Computed values

triclinic RuNF2 (space group P-1, triclinic) / r2SCAN+rVV10 / net magnetic moment μ: 0.00 Bohr magnetons per atom
cubic ThBi (space group Fm-3m, cubic) / DFT-r2SCAN / net magnetic moment μ: 0.00 Bohr magnetons per atom
monoclinic NpSi (space group P21/m, monoclinic), +1.5% biaxial strain in the (100) plane / PBEsol+SOC / net magnetic moment μ: 0.00 Bohr magnetons per atom
orthorhombic Sr4TiRuO8 (space group Cmmm, orthorhombic) / DFT-r2SCAN / net magnetic moment μ: 0.00 Bohr magnetons per atom